Computed values

With DFT (r2SCAN), we obtain for intermetallic ZrTiRu (space group P4/nmm) an energy above the convex hull of 93 meV/atom, an E_coh of 6.02 eV atom⁻¹, a DOS at the Fermi level of 0.95 per eV per atom, a γ_bare of 6.75 mJ/(mol K²) and a D_calc of 7.76 g cm⁻³.

Calculations on intermetallic La2Ag3Zn (space group Pmm2) with DFT (r2SCAN) yield an energy above the convex hull of 2 meV/atom, an E_coh of 3.31 eV atom⁻¹, a DOS at the Fermi level of 0.67 per eV per atom, a γ_bare of 9.48 mJ/(mol K²) and a D_calc of 7.62 g cm⁻³.

With r2SCAN+U+rVV10, we obtain for K3Ag2NiBr9 (space group P21/m) an energy above the convex hull of 46 meV/atom, a DOS at the Fermi level of 0.22 per eV per atom, a γ_bare of 8.0 mJ/(mol K²) and a D_calc of 4.32 g cm⁻³.

Calculations on intermetallic Ca4RhAu (space group C2/c) with DFT (r2SCAN) yield an energy above the convex hull of 0.0 meV/atom, an E_coh of 3.39 eV atom⁻¹, a DOS at the Fermi level of 0.52 per eV per atom, a γ_bare of 7.26 mJ/(mol K²), a D_calc of 4.50 g cm⁻³ and a spin-orbit-corrected formation energy per atom of -0.523 eV atom⁻¹.

With DFT (r2SCAN), we obtain for intermetallic Fe6CoPd5 (space group Immm) an energy above the convex hull of 59 meV/atom, an E_coh of 4.52 eV atom⁻¹, a DOS at the Fermi level of 0.69 per eV per atom, a γ_bare of 19.4 mJ/(mol K²) and a D_calc of 9.59 g cm⁻³.

Calculations on Nb3P (space group P42/n) with DFT (r2SCAN) yield an energy above the convex hull of 0.0 meV/atom, an E_coh of 6.40 eV atom⁻¹, a DOS at the Fermi level of 0.63 per eV per atom, a γ_bare of 5.96 mJ/(mol K²) and a D_calc of 7.82 g cm⁻³. In experiments on it, the density is 7.875 g/cm³ (X-ray).

With DFT (r2SCAN), we obtain for Fe5GeB2 (space group I4/mcm) an energy above the convex hull of 37 meV/atom, an E_coh of 5.11 eV atom⁻¹, a DOS at the Fermi level of 0.47 per eV per atom, a γ_bare of 8.88 mJ/(mol K²) and a D_calc of 7.55 g cm⁻³.

With DFT (r2SCAN), we obtain for the thulium palladium silicide TmPd2Si (space group Pnma) an energy above the convex hull of 0.0 meV/atom, a DOS at the Fermi level of 0.31 per eV per atom, a γ_bare of 2.88 mJ/(mol K²) and a D_calc of 9.99 g cm⁻³.

With DFT (r2SCAN), we obtain for ordered Mg0.5Zn0.5AgGa (space group P2_1/m) an energy above the convex hull of 83 meV/atom, an E_coh of 2.45 eV atom⁻¹, a DOS at the Fermi level of 0.24 per eV per atom, a γ_bare of 1.71 mJ/(mol K²) and a D_calc of 6.75 g cm⁻³.

Calculations on ordered Ba0.5Sr0.5GaGe (space group P6_3/mmc) with DFT (r2SCAN) yield an energy above the convex hull of 1 meV/atom, an E_coh of 3.52 eV atom⁻¹, a DOS at the Fermi level of 0.39 per eV per atom, a γ_bare of 2.73 mJ/(mol K²) and a D_calc of 5.35 g cm⁻³.

Calculations on Ca3Au8In (space group R3m) with DFT (r2SCAN) yield an energy above the convex hull of 93 meV/atom, an E_coh of 3.56 eV atom⁻¹, a DOS at the Fermi level of 0.42 per eV per atom, a γ_bare of 11.9 mJ/(mol K²), a D_calc of 12.01 g cm⁻³ and a spin-orbit-corrected formation energy per atom of -0.580 eV atom⁻¹.

With r2SCAN+rVV10, we obtain for ordered Rb1.5Na0.5UTe3 (space group C2/m) an energy above the convex hull of 0.0 meV/atom, an E_coh of 3.76 eV atom⁻¹, a DOS at the Fermi level of 0.19 per eV per atom, a γ_bare of 2.76 mJ/(mol K²), a D_calc of 5.55 g cm⁻³ and a spin-orbit-corrected formation energy per atom of -1.208 eV atom⁻¹.

With DFT (r2SCAN), we obtain for the scandium hafnium silver nitride ScHf2AgN (space group P4/mmm) an energy above the convex hull of 98 meV/atom, an E_coh of 5.74 eV atom⁻¹, a DOS at the Fermi level of 0.35 per eV per atom, a γ_bare of 4.10 mJ/(mol K²), a D_calc of 10.21 g cm⁻³ and a spin-orbit-corrected formation energy per atom of -0.857 eV atom⁻¹.

With r2SCAN+rVV10, we obtain for the tantalum vanadium telluride TaVTe3 (space group C2/m) an energy above the convex hull of 91 meV/atom, an E_coh of 4.58 eV atom⁻¹, a DOS at the Fermi level of 0.13 per eV per atom, a γ_bare of 1.50 mJ/(mol K²), a D_calc of 7.92 g cm⁻³ and a spin-orbit-corrected formation energy per atom of -0.414 eV atom⁻¹.

Calculations on the niobium cobalt nitride Nb4Co2N (space group Fd-3m) with DFT (r2SCAN) yield an energy above the convex hull of 0.0 meV/atom, an E_coh of 6.24 eV atom⁻¹, a DOS at the Fermi level of 0.57 per eV per atom, a γ_bare of 9.45 mJ/(mol K²) and a D_calc of 8.57 g cm⁻³.

With DFT (r2SCAN), we obtain for intermetallic Au5Zn3 (space group Cmmm) an energy above the convex hull of 11 meV/atom, an E_coh of 2.87 eV atom⁻¹, a DOS at the Fermi level of 0.25 per eV per atom, a γ_bare of 4.64 mJ/(mol K²), a D_calc of 15.14 g cm⁻³ and a spin-orbit-corrected formation energy per atom of -0.190 eV atom⁻¹.

With DFT (r2SCAN), we obtain for intermetallic Sc2Re3Al (space group P6_3/mmc) an energy above the convex hull of 0.0 meV/atom, an E_coh of 6.15 eV atom⁻¹, a DOS at the Fermi level of 0.62 per eV per atom, a γ_bare of 8.76 mJ/(mol K²), a D_calc of 10.97 g cm⁻³ and a spin-orbit-corrected formation energy per atom of -0.433 eV atom⁻¹.

Calculations on the cerium yttrium scandium phosphide Ce2YSc3P6 (space group C2/m) with DFT (r2SCAN) yield an energy above the convex hull of 33 meV/atom, an E_coh of 5.42 eV atom⁻¹, a DOS at the Fermi level of 0.67 per eV per atom, a γ_bare of 19.0 mJ/(mol K²) and a D_calc of 4.41 g cm⁻³.

Calculations on SrBiOsO6 (space group P-31c) with DFT (r2SCAN) yield an energy above the convex hull of 24 meV/atom, an E_coh of 4.89 eV atom⁻¹, a DOS at the Fermi level of 0.43 per eV per atom, a γ_bare of 9.09 mJ/(mol K²), a D_calc of 7.04 g cm⁻³ and a spin-orbit-corrected formation energy per atom of -1.591 eV atom⁻¹.

With DFT (r2SCAN), we obtain for the uranium copper germanide UCu2Ge2 (space group I4/mmm) an energy above the convex hull of 0.0 meV/atom, an E_coh of 4.55 eV atom⁻¹, a DOS at the Fermi level of 0.37 per eV per atom, a γ_bare of 4.40 mJ/(mol K²), a D_calc of 9.91 g cm⁻³ and a spin-orbit-corrected formation energy per atom of -0.334 eV atom⁻¹. When it is measured, the Sommerfeld coefficient is 26.4 mJ/(mol K²) (ThCr2Si2 type).

Calculations on Ba7SrPt3 (space group Cm) with r2SCAN+rVV10 yield an energy above the convex hull of 11 meV/atom, an E_coh of 3.82 eV atom⁻¹, a DOS at the Fermi level of 0.57 per eV per atom, a γ_bare of 14.9 mJ/(mol K²), a D_calc of 5.19 g cm⁻³ and a spin-orbit-corrected formation energy per atom of -0.523 eV atom⁻¹.

With DFT (r2SCAN), we obtain for the scandium nickel aluminum germanide Sc2NiAl4Ge2 (space group I4/mmm) an energy above the convex hull of 0.0 meV/atom, an E_coh of 4.49 eV atom⁻¹, a DOS at the Fermi level of 0.31 per eV per atom, a γ_bare of 6.48 mJ/(mol K²) and a D_calc of 4.40 g cm⁻³.

With r2SCAN+rVV10, we obtain for CrPoCl (space group Pmmn) an energy above the convex hull of 37 meV/atom, an E_coh of 3.28 eV atom⁻¹, a DOS at the Fermi level of 0.30 per eV per atom, a γ_bare of 2.10 mJ/(mol K²), a D_calc of 6.35 g cm⁻³ and a spin-orbit-corrected formation energy per atom of -0.737 eV atom⁻¹.

With r2SCAN+rVV10, we obtain for the yttrium zirconium antimonide Y4ZrSb5 (space group I4/mmm) an energy above the convex hull of 40 meV/atom, an E_coh of 4.98 eV atom⁻¹, a DOS at the Fermi level of 0.25 per eV per atom, a γ_bare of 5.9 mJ/(mol K²), a D_calc of 6.17 g cm⁻³ and a spin-orbit-corrected formation energy per atom of -1.253 eV atom⁻¹.